Sc2SnGeO7 in Cm, no. 8 | MACE-MPA-0 (machine-learned potential) (remark: doubtful: the cell and its end members may not have kept one structure) | energy of mixing from Sc2Ge2O7 and Sc2Sn2O7 in the C2/m structure: -0.919 meV/atom